Calculated properties

Hg3Zn2S5 [R3m] was studied in Stillinger-Weber (force field), where its conventional cell volume (hexagonal axes) equals 685.6 Å³ and its number of formula units Z equals 3.